Simulation summary

Task: estimate the r2SCAN+rVV10 result for Fe2SeS (P4mm, #99) (300 K).
Answer: median phonon mean free path for heat conduction 41 nm, median heat-carrier speed 2.1 km s⁻¹ and median lifetime of heat-carrying phonons 17 ps

Q: What does r2SCAN give for BeGeP2 (I-42d, #122)?
A: The elastic constant C11 is 162 GPa, the elastic constant C12 is 55.5 GPa, the elastic constant C13 is 54.9 GPa, the elastic constant C33 is 166 GPa, the elastic constant C44 is 85.1 GPa and the elastic constant C66 is 85.3 GPa.

Q: What does r2SCAN give for Y2Pt4Zn3 (Cmce, #64)?
A: The electric field gradient V_zz at Y is 3.06 ×10²¹ V/m² and the electric field gradient asymmetry η at the yttrium nucleus is 0.67.

Q: What does r2SCAN+rVV10 give for Pm-3m ScPd3(110) on a P63/mcm Hf5Ge3(10-10) substrate?
A: The W_sep is 4.29 J/m², the shortest interatomic distance across the interface is 2.43 Å and the contact potential difference Φ(film) − Φ(substrate) is 0.760 eV.

Q: What does r2SCAN+rVV10 shifted to the HSE06 gap give for Ge2BrCl3 (C2/m, #12)?
A: The long-wavelength refractive index is 2.10, the ε_∞ is 4.43, the refractive index at 589 nm is 2.19, the birefringence Δn at long wavelengths is 0.198, the birefringence at a wavelength of 589 nm is 0.237 and the V_d is 17.

Q: What does r2SCAN+rVV10 give for Sc9Mg3O2 (P-3m1)?
A: The density is 3.07 g/cm³, the energy relative to competing phases is 37 meV per atom, the cohesive energy E_c is 4.44 eV/atom and the density of states at the Fermi energy is 0.82 per eV per atom.

Q: What does r2SCAN give for Sc2Mg2Ag (103) (I4/mmm, #139) (terminated by a half layer of Ag over Sc)?
A: The outward relaxation of surface Ag atoms relative to the slab center is -0.30 Å.

Q: What does r2SCAN give for hafnium metal (Hf) (P63/mmc, #194)?
A: The TCR at 300 K is 0.34 % per K, the volume resistivity at 77 K is 11 μΩ cm, the resistivity of a 8 nm nanowire along the most favorable of the three axes at 300 K is 55 μΩ cm, the current-weighted MFP at 300 K is 2.0 nm, the τ_Drude (300 K) is 4.8 fs and the electron thermal conductivity k_e at 300 K (WF law) is 14 W/m·K.

Q: What does r2SCAN give for Zr5Sn3N (P63/mcm)?
A: The bulk modulus B is 127 GPa.

Task: estimate the r2SCAN result for Li2PrCoH8 (P-3m1, #164) (remark: 4f levels left out).
Answer: theoretical bandgap 1.49 eV

Task: estimate the PET-OMat-S (machine-learned potential) result for Co3Cu4Al (P3m1, #156).
Answer: bulk modulus B 150 GPa

Task: estimate the WC result for BaZnSi3 (I-4m2, #119) (same cell size and shape as BaZnAl3).
Answer: near-Fermi-level density of states (DOS, window half-width ≈ 0.2 eV) 0.419 states/eV per atom

Q: What does r2SCAN with spin–orbit coupling give for hole transport in zinc-blende gallium(III) antimonide (F-43m, #216) (remark: The undoped crystal's own electrons and holes change the coefficient by 10 μV/K or more up to 10¹⁸ per cm³ at 600 K and up to 10¹⁹ at 900 K, and the second set's often at heavier doping and lower temperature too. Those values, of which some even have their sign reversed, hang on the gap, and on giving electrons and holes the same relaxation time. r2SCAN usually makes a gap too narrow. HSE06 gives these bands a gap of 0.66 eV)?
A: The peak thermoelectric power factor per relaxation time at 300 K for a thermopower magnitude of 100 μV/K or more is 4.0 ×10¹⁰ W/(m K² s), the peak thermoelectric power factor per relaxation time at 600 K for a thermopower magnitude of 100 μV/K or more is 13 ×10¹⁰ W/(m K² s) and the peak thermoelectric power factor per relaxation time at 900 K for a thermopower magnitude of 100 μV/K or more is 31 ×10¹⁰ W/(m K² s).

Task: estimate the r2SCAN result for Ni5Ga2Al (Cmmm, #65).
Answer: ρλ figure of merit along the worst transport axis 19.3 ×10⁻¹⁶ Ω m²

Q: What does r2SCAN give for Cs2RhBr5 (P4/mmm, #123) (same cell size and shape as Cs2RhCl5)?
A: The ⟨d_NN⟩ is 2.755 Å and the mean first-shell distance ⟨R⟩ for the Br site is 2.483 Å.

Task: estimate the r2SCAN result for Fe8Co2Ga (112) (C2/m, #12).
Answer: surface energy σ 2.37 J/m²